When Tl<sub>2</sub>LuPtTe<sub>4</sub> (thallium lutetium platinum telluride) (R-3m, no. 166) is calculated with rev-vdW-DF2, the conventional cell volume (hexagonal axes, 24 atoms) is 727.9 Å³.

When V4O9 (Pnma) is calculated with r2SCAN+U, the cell volume V (Z = 4) is 604.2 Å³ and the volume per atom is 11.62 Å³.

When NbO (niobium oxide) (Pm-3m, no. 221) is calculated with HSE12s, the unit cell volume is 73.36 Å³ and the number of atoms in the cell is 6.

When ZnSnSbP (I212121) is calculated with r2SCAN meta-GGA, the volume of the unit cell is 429.0 Å³ and the number of formula units Z is 4.

We ran r2SCAN+D3(BJ) on Sn<sub>2</sub>GeSSe<sub>5</sub> (Cm, no. 8) and found that its unit cell volume is 444.6 Å³ and its number of formula units Z is 2.

When HfTa<sub>2</sub>N (hafnium tantalum nitride) (P4/nmm, no. 129) is calculated with DFT (PBEsol), the unit-cell volume is 118.6 Å³ and the number of formula units Z is 2.

We ran MS1 on Sc4S (R-3m) and found that its cell volume V (hexagonal axes, Z = 3) is 348.1 Å³.

We ran r2SCAN+rVV10 on Rb<sub>2</sub>MoS<sub>3</sub> (rubidium molybdenum sulfide) (Cmcm, no. 63) and found that its unit cell volume (Z = 4) is 671.0 Å³ and its volume per atom is 27.96 Å³.

When zinc-blende AlAs (F-43m) is calculated with PET-MAD-S 1.6 (machine-learned potential), the cell volume V is 183.4 Å³, the number of atoms in the cell is 8 and the volume per atom is 22.92 Å³.

When LaYS2 (P4/mmm) is calculated with DFT (PBEsol), the cell volume is 90.13 Å³ and the number of formula units Z is 1.

We ran r2SCAN meta-GGA on Cs<sub>2</sub>NaYBr<sub>6</sub> (cesium sodium yttrium bromide) (I4/m, no. 87) and found that its conventional cell volume is 728.6 Å³ and its number of formula units Z is 2.

We ran HISS+SOC on La3CoSn (Pm-3m) and found that its cell volume is 147.1 Å³ and its number of formula units Z is 1.

When Pt<sub>4</sub>In<sub>3</sub>Ge (platinum indium germanide) (I4/mmm, no. 139) is calculated with optPBE-vdW, the volume of the unit cell (16 atoms) is 291.0 Å³.

We ran r2SCAN meta-GGA on the Ti-Zn-Al compound Ti<sub>2</sub>ZnAl<sub>3</sub> (P2/m, no. 10) and found that its unit cell volume (6 atoms) is 92.84 Å³.

We ran DFT-LDA on Heusler Rh2CuSn (Fm-3m) and found that its volume of the unit cell (Z = 4) is 224.7 Å³.

When Ti5Ir4Al (P4/mmm) is calculated with r2SCAN-L, the unit cell volume is 152.6 Å³ and the number of atoms in the cell is 10.

We ran r2SCAN meta-GGA on CsKZrF<sub>6</sub> (cesium potassium zirconium fluoride) (P3m1, no. 156) and found that its unit cell volume is 162.5 Å³ and its number of formula units Z is 1.

When Pd<sub>2</sub>Ba<sub>2</sub>TeSe (C2/m, no. 12) is calculated with PBE0, the unit cell volume is 658.7 Å³ and the number of formula units Z is 4.

We ran r2SCAN meta-GGA on TaPd<sub>5</sub>Te<sub>2</sub> (tantalum palladium telluride) (I4/mmm, no. 139) and found that its unit cell volume (Z = 2) is 316.3 Å³ and its volume per atom is 19.77 Å³.

We ran DFT (PBEsol) on SrAlTcO6 (F-43m) and found that its cell volume V (36 atoms) is 423.7 Å³.

When LaPtP (lanthanum platinum phosphide) (I4<sub>1</sub>md, no. 109) is calculated with HSE12s, the volume of the conventional unit cell is 252.1 Å³, the number of atoms in the cell is 12 and the volume per atom is 21.01 Å³.

We ran PET-OMat-S (machine-learned potential) on Ni<sub>2</sub>PdSb<sub>4</sub> (nickel palladium antimonide) (C2/m, no. 12) and found that its volume of the conventional unit cell (14 atoms) is 281.5 Å³ and its volume per atom is 20.11 Å³.

We ran r2SCAN meta-GGA on TaCsP2O8 (No. 12) and found that its unit cell volume (24 atoms) is 404.7 Å³.

We ran DFT (PBEsol) on SrZn<sub>2</sub>Sb<sub>2</sub> (strontium zinc antimonide) (P-3m1, no. 164) and found that its volume of the unit cell is 131.2 Å³ and its number of formula units Z is 1.